orthorhombic K₂ZrO₃ (#62); r2SCAN; hole polaron level above the VBM: 2.18 eV; energy gain upon hole self-trapping: 0.70 eV; depth of the self-trapped hole level on O: 2.18 eV
tetragonal WPdAu (#129); r2SCAN; quadrupole asymmetry parameter for tungsten: 0.00; main component V_zz of the EFG tensor at Pd: -0.81 ×10²¹ V/m²; quadrupole asymmetry parameter for palladium: 0.00; modulus of the palladium nuclear quadrupole coupling e²Qq/h: 12.9 MHz; highest Pd NQR frequency: 3.87 MHz
Ge2AsTe3 (Immm); r2SCAN+rVV10; n(Ge 4s) per atom summed over filled states: 1.8; Ge 4s-band center vs. E_F (occupied states): -7.93 eV; n(Ge 4p) per atom summed over filled states: 2.3; Ge 4p-band center vs. E_F (occupied states): -4.26 eV; n(As 4s) per atom summed over filled states: 1.9; As 4s-band center vs. E_F (occupied states): -10.97 eV
Pm-3m PdCu3(110) on Pnma GeS(001); r2SCAN+rVV10 (remark: this method failed a lab check: work of separation); work of interfacial separation: 1.63 J/m²